Simulation summary

Task: estimate the r2SCAN+rVV10 result for a fcc Co(111)/hexagonal BN(0001) junction.
Answer: shortest nearest-neighbour distance across the interface 2.16 angstrom and interfacial dipole 1.70 eV

Q: What does r2SCAN+rVV10 give for a hexagonal Ta2AlC(0001)/rhombohedral CaCN2(01-12) junction, coincidence cell 2?
A: The shortest nearest-neighbour distance across the interface is 2.08 angstrom and the interfacial dipole is 2.04 eV.

Q: What does r2SCAN+rVV10 give for a β-DyH2(110)/cubic ScPdSb(110) junction?
A: The shortest nearest-neighbour distance across the interface is 2.20 angstrom and the interfacial dipole is -2.24 eV.

Q: What does r2SCAN+rVV10 give for an orthorhombic ZrPtGe(100)/Nowotny–Juza LiZnP(110) junction?
A: The shortest nearest-neighbour distance across the interface is 2.46 angstrom and the interfacial dipole is 0.142 eV.

Task: estimate the r2SCAN+rVV10 result for a pyrite-type PdAs2(100)/cubic BaSnO3(110) junction, coincidence cell 3.
Answer: shortest nearest-neighbour distance across the interface 1.84 angstrom and interfacial dipole 0.689 eV

Task: estimate the r2SCAN+rVV10 result for I4/mmm TiGa3(001) on P63mc InN(11-20).
Answer: shortest nearest-neighbour distance across the interface 1.85 angstrom and interfacial dipole -0.08 eV

Q: What does r2SCAN+rVV10 give for a hexagonal GaN(10-10)/SiC(111)B (F-43m) junction?
A: The shortest nearest-neighbour distance across the interface is 1.61 angstrom.

Task: estimate the r2SCAN+rVV10 result for a D0a Cu3Al(100)/monoclinic ZrS3(001) junction.
Answer: shortest nearest-neighbour distance across the interface 2.29 angstrom and interfacial dipole 0.09 eV

Q: What does r2SCAN+rVV10 give for a tetragonal FeNi(100)/orthorhombic MoO3(100) junction?
A: The shortest nearest-neighbour distance across the interface is 1.89 angstrom and the interfacial dipole is -2.60 eV.

Q: What does r2SCAN+rVV10 give for a hexagonal Zr(0001)/cubic BaO(100) junction?
A: The shortest nearest-neighbour distance across the interface is 2.03 angstrom and the interfacial dipole is 3.46 eV.

Q: What does r2SCAN+rVV10 give for a tetragonal Ba2Nb5O9(001)/cubic GeTe(100) junction?
A: The shortest nearest-neighbour distance across the interface is 3.61 angstrom and the interfacial dipole is -1.87 eV.

Task: estimate the r2SCAN+rVV10 result for a tetragonal TiAl3(101)/cubic BaSe(100) junction.
Answer: shortest nearest-neighbour distance across the interface 2.52 angstrom and interfacial dipole 1.58 eV